Calculated properties

- PtSn2VS8 (P2/m), ε_[100] = -2.4%, uniaxial: rev-vdW-DF2 mean density of states in a window of roughly ±0.4 eV centred on EF 0.309 states/eV per atom, spin polarisation near the Fermi level 56.53 %, maximum spin magnetic moment on a single atom 1.084 μ_B, strain-induced change in total energy 4.186 meV per atom, applied uniaxial stress (σ > 0 for tension) -2.720 GPa
- CuCoBa4Si6 (Fmm2): AM05 mean density of states in a window of roughly ±0.4 eV centred on EF 0.595 states/eV per atom, spin polarisation near the Fermi level -3.09 %, maximum spin magnetic moment on a single atom 0.246 μ_B
- HfCo6Ge6 (P6/mmm), +1.6% biaxial strain in the (10-10) plane, other dimensions held: r2SCAN+rVV10 mean density of states in a window of roughly ±0.4 eV centred on EF 0.609 states/eV per atom
- IrCaP (P213): HSE12s mean density of states in a window of roughly ±0.4 eV centred on EF 0.190 states/eV per atom
- D03-ordered triiron aluminide, Hg atom occupying an Al lattice site, 1 out of 8: MVS mean density of states in a window of roughly ±0.4 eV centred on EF 0.738 states/eV per atom, spin polarisation near the Fermi level -56.61 %, net spin magnetisation per cell 62.81 μ_B, maximum spin magnetic moment on a single atom 2.775 μ_B
- AlIn3AsSb3 (P3m1), Sn atom occupying an Al lattice site, 1 out of 4: PBEsol mean density of states in a window of roughly ±0.4 eV centred on EF 0.113 states/eV per atom
- SnMnMg (P4/nmm), Zn atom occupying a Mg lattice site, 1 out of 8: r2SCAN mean density of states in a window of roughly ±0.4 eV centred on EF 0.430 states/eV per atom, spin polarisation near the Fermi level -27.76 %, net spin magnetisation per cell 30.78 μ_B, maximum spin magnetic moment on a single atom 4.045 μ_B
- Zr6HfN7 (C2/m), neutral N vacancy (site 4 of 4), 28-site supercell: HSE06 mean density of states in a window of roughly ±0.4 eV centred on EF 0.283 states/eV per atom
- In2AuCuPd6 (P-1), biaxial ε∥ = -0.8%, (001) plane: HSEsol+SOC mean density of states in a window of roughly ±0.4 eV centred on EF 0.278 states/eV per atom
- MgPtPdAu (Pmmm): SOGGA11 mean density of states in a window of roughly ±0.4 eV centred on EF 0.608 states/eV per atom
- Ni2Pt (C2/m), Co atom occupying a Ni lattice site (next to 8 Ni and 4 Pt), 1 out of 24: PBEsol mean density of states in a window of roughly ±0.4 eV centred on EF 1.466 states/eV per atom, spin polarisation near the Fermi level -46.39 %, net spin magnetisation per cell 21.32 μ_B, maximum spin magnetic moment on a single atom 1.896 μ_B
- ordered Zr0.5Ti1.5B (P-1), biaxial ε∥ = +1.5%, (100) plane: vdW-DF-cx mean density of states in a window of roughly ±0.4 eV centred on EF 0.830 states/eV per atom